Calculated properties

Crystal	Symmetry	System	Functional	Remark	Result
Hf4NbZn5(101) slab	#123	6.5 Å thick	optB88-vdW	-	E_vac − E_F 4.29 eV
ordered La3In0.8Al0.2	#123	-	r2SCAN	-	mean Bader effective charge Q_B of La 0.57 e; mean Bader effective charge Q_B of In -1.72 e; mean Bader effective charge Q_B of Al -1.63 e
tantalum trisulfide	#11	-	r²SCAN+rVV10	-	exfoliation energy 23.6 meV/Å^2; exfoliation energy 57 meV atom⁻¹; monolayer ionization potential 6.05 eV
CsCuS	#63	-	r²SCAN+rVV10	-	phonon cut-off frequency ν_max 438 1/cm; highest LO phonon frequency at Γ 438 1/cm; DOS-weighted average phonon frequency ω_av 140 1/cm; Debye temperature θ_D from the average phonon frequency 269 K; widest phononic band gap 77 1/cm; vibrational energy at 0 K 26.1 meV atom⁻¹
black phosphorus	#64	-	r²SCAN + spin-orbit coupling	The undoped crystal's own electrons and holes change the coefficient by 10 μV/K or more up to 10¹⁹ per cm³ at 300 K, up to 10¹⁹ at 600 K and up to 10²⁰ at 900 K, and the second set's often at heavier doping and lower temperature too. Those values, of which some even have their sign reversed, hang on the gap, and on giving electrons and holes the same relaxation time. r2SCAN can close a real gap. HSE06 gives these bands a gap of 0.41 eV	intrinsic Seebeck coefficient at 300 K -1 uV/K; intrinsic Seebeck coefficient at 600 K -18 uV/K; intrinsic Seebeck coefficient at 900 K -36 uV/K
amorphous 37La2O3-63TiO2 (mol%)	-	-	r²SCAN+rVV10	a learned potential made the glass	dens. 5.34 g/cm³
(NH4)2Ge7O15	#15	-	r2SCAN	-	volume per atom 11.0 Å3/atom
MgAl2SnP4	#82	-	r2SCAN	-	bulk modulus B_0 76 GPa
B2Al3P2As3	#160	-	PBEsol	-	formation enthalpy -0.13 eV per atom
Y2Co4Si3P	P4mm	-2% uniaxial strain along [110]	r2SCAN	-	DOS near E_F (about ±0.2 eV) 0.465 states/eV per atom; spin polarisation near the Fermi level 21.87 %; maximum site-projected spin moment 0.598 Bohr magnetons; E_strain 4.458 meV atom⁻¹; uniaxial stress (tension positive) -5.038 GPa
film of cuprite Cu2O (110) on cubic BAs (110)	-	-	r²SCAN+rVV10 with HSE06 band edges	-	valence band offset (Cu2O relative to BAs) -0.36 eV; conduction band offset (Cu2O relative to BAs) -0.16 eV
BaAl2Te4	P4/nbm	-	r²SCAN+rVV10	-	calculated band gap 1.93 eV